First-principles data

1. rhombohedral Yb2 Zn17 (space group R-3m): r²SCAN energy above hull 0.0 meV/atom, cohesive energy 1.77 eV/atom, states at Fermi level 0.45 per eV per atom, unenhanced Sommerfeld coefficient 20.3 mJ/(mol K²), density 8.21 g/cm³, formation energy with spin-orbit coupling -0.243 eV/atom
2. triclinic Mg4 Pd7 Pt1 (space group P-1): r²SCAN energy above hull 63 meV/atom, cohesive energy 3.98 eV/atom, states at Fermi level 0.41 per eV per atom, unenhanced Sommerfeld coefficient 11.6 mJ/(mol K²), density 9.26 g/cm³, formation energy with spin-orbit coupling -0.532 eV/atom
3. tetragonal Al1 Pt2 V1 (space group P4/mmm): r²SCAN energy above hull 31 meV/atom, cohesive energy 5.77 eV/atom, states at Fermi level 0.32 per eV per atom, unenhanced Sommerfeld coefficient 3.04 mJ/(mol K²), density 13.44 g/cm³, formation energy with spin-orbit coupling -0.841 eV/atom
4. triclinic Cu5 Pd4 Ta1 (space group P-1): r²SCAN energy above hull 64 meV/atom, cohesive energy 4.55 eV/atom, states at Fermi level 0.41 per eV per atom, unenhanced Sommerfeld coefficient 9.6 mJ/(mol K²), density 11.36 g/cm³, formation energy with spin-orbit coupling -0.170 eV/atom
5. rhombohedral C1 Fe2 Zn1 (space group R-3m): r²SCAN energy above hull 184 meV/atom, cohesive energy 4.43 eV/atom, states at Fermi level 0.71 per eV per atom, unenhanced Sommerfeld coefficient 6.72 mJ/(mol K²), density 7.44 g/cm³
6. tetragonal Hf1 Mg3 Zn4 (space group I4/mmm): r²SCAN energy above hull 60 meV/atom, cohesive energy 2.29 eV/atom, states at Fermi level 0.34 per eV per atom, unenhanced Sommerfeld coefficient 6.32 mJ/(mol K²), density 6.15 g/cm³, formation energy with spin-orbit coupling -0.118 eV/atom
7. tetragonal Ag1 Co1 Zn2 (space group P4/mmm): r²SCAN energy above hull 52 meV/atom, cohesive energy 2.64 eV/atom, states at Fermi level 0.27 per eV per atom, unenhanced Sommerfeld coefficient 2.52 mJ/(mol K²), density 9.00 g/cm³
8. ScHfNi2Sn2 (space group P3m1): r²SCAN energy above hull 72 meV/atom, cohesive energy 4.96 eV/atom, states at Fermi level 0.65 per eV per atom, unenhanced Sommerfeld coefficient 9.18 mJ/(mol K²), density 8.81 g/cm³, formation energy with spin-orbit coupling -0.592 eV/atom
9. monoclinic Nb1 O6 Sr2 Zn1 (space group P21/c): r²SCAN energy above hull 69 meV/atom, cohesive energy 5.51 eV/atom, states at Fermi level 0.29 per eV per atom, unenhanced Sommerfeld coefficient 6.9 mJ/(mol K²), density 5.67 g/cm³
10. tetragonal P2 Pt7 Y1 (space group I4/mmm): r²SCAN energy above hull 63 meV/atom, cohesive energy 5.76 eV/atom, states at Fermi level 0.35 per eV per atom, unenhanced Sommerfeld coefficient 8.2 mJ/(mol K²), density 15.63 g/cm³, formation energy with spin-orbit coupling -0.653 eV/atom
11. orthorhombic Al1 Cu2 Pd3 (space group Cmmm): r²SCAN energy above hull 8 meV/atom, cohesive energy 4.44 eV/atom, states at Fermi level 0.28 per eV per atom, unenhanced Sommerfeld coefficient 3.90 mJ/(mol K²), density 9.76 g/cm³
12. tetragonal Fe1 Ga2 Rh3 (space group P4/mmm): r²SCAN energy above hull 27 meV/atom, cohesive energy 5.03 eV/atom, states at Fermi level 0.37 per eV per atom, unenhanced Sommerfeld coefficient 5.16 mJ/(mol K²), density 10.37 g/cm³